First-principles data

| Formula | Space group | Theory | Result |
|---|---|---|---|
| orthorhombic Sr<sub>3</sub>SiSe | Imma | vdW-DF-C09 | unit cell volume 715.9 Å³; number of formula units Z 4 |
| Ti2Mo | C2/m | DFT-LDA | cell volume V 92.88 Å³; number of atoms in the cell 6 |
| BaSrHf2O6 | Imm2 | HSE | conventional cell volume 282.6 Å³; number of atoms in the cell 20; volume per atom 14.13 Å³ |
| Cu2HgBeO5 | P2 | r2SCAN+rVV10 | volume of the unit cell (Z = 8) 769.7 Å³; volume per atom 10.69 Å³ |
| rhombohedral Rb<sub>2</sub>KCu<sub>3</sub>Sb<sub>2</sub> | R-3m | MACE-MPA-0 (machine-learned potential) | volume of the unit cell (hexagonal axes, Z = 3) 747.8 Å³ |
| half-Heusler NbFeSb | - | r2SCAN+rVV10 | conventional cell volume (Z = 4) 206.3 Å³ |
| tetragonal NbPd<sub>2</sub>Al | P4/mmm | HSE | unit cell volume 60.05 Å³; number of atoms in the cell 4 |
| cubic Sr<sub>3</sub>CaO<sub>4</sub> | Pm-3m | rigid-ion Morse (force field) | cell volume V 129.6 Å³; number of formula units Z 1 |
| monoclinic Zr<sub>4</sub>Si<sub>3</sub>Ge<sub>5</sub> | Cm | HISS+SOC | volume of the conventional unit cell (24 atoms) 416.1 Å³; volume per atom 17.34 Å³ |
| monoclinic Hf<sub>2</sub>TiGeO<sub>8</sub> | Cm | SevenNet-0 (machine-learned potential) | unit cell volume 319.8 Å³; number of formula units Z 2 |
| CaLaRh2 | P4/mmm | GGA-PBEsol | cell volume V 82.84 Å³; number of formula units Z 1; volume per atom 20.71 Å³ |
| ZrTi3O8 | P2/m | GGA-PBEsol | unit-cell volume 130.9 Å³; number of formula units Z 1 |
| cubic GdMgCu<sub>2</sub> | Fm-3m | GGA-PBE | conventional cell volume 301.4 Å³; number of atoms in the cell 16 |
| Al2TaNbO8 | Cm | r²SCAN | cell volume 285.4 Å³; number of formula units Z 2 |
| orthorhombic Y<sub>6</sub>AsS<sub>4</sub> | Cmcm | SevenNet-l3i5 (machine-learned potential) | volume of the conventional unit cell 1003 Å³; number of formula units Z 4 |
| Mn16O31N | Fmm2 | r2SCAN+U | volume of the unit cell (Z = 4) 1778 Å³ |